{"compound": "AcHO2 (100)", "space_group": "P2_1, monoclinic", "system": "8.5 Å thick", "method": "DFT (PBEsol)", "theoretical band gap [eV]": 3.1}
{"compound": "K2Mg(CO3)2", "space_group": "R-3m, rhombohedral", "method": "DFT (r2SCAN)", "theoretical band gap [eV]": 4.9}
{"compound": "Sr2MnBr6", "space_group": "P2_1/c, monoclinic", "method": "hybrid DFT (HSE06)", "theoretical band gap [eV]": 4.8}
{"compound": "SnPtO4 (100)", "space_group": "Cmmm, orthorhombic", "system": "9.8 Å thick", "method": "HSEsol", "theoretical band gap [eV]": 0.5}
{"compound": "NaPb2SbBr8", "space_group": "P2/m, monoclinic", "method": "hybrid DFT (HSE06)", "theoretical band gap [eV]": 2.7}
{"compound": "CuGaSi2As4", "space_group": "Pc", "method": "hybrid DFT (HSE06)", "theoretical band gap [eV]": 1.2}
{"compound": "Pd2As", "space_group": "P-62m, hexagonal", "method": "DFT (r2SCAN)", "theoretical band gap [eV]": 0.0, "measured": "band gap 0 eV (Fe2P type (C22), a metal, no gap)"}
{"compound": "CaLaNiGa", "space_group": "Amm2, orthorhombic", "method": "DFT (r2SCAN)", "theoretical band gap [eV]": 0.0}